Calculated properties

Crystal & Space group & Case & Functional & Remark & Hole mass (harmonic mean over directions) [m_e] \\
\hline
C$_{10}$H$_6$Cl$_2$N$_2$S$_2$ & #2 & at 2 GPa & DFT (LDA) & doubtful & 5.115 \\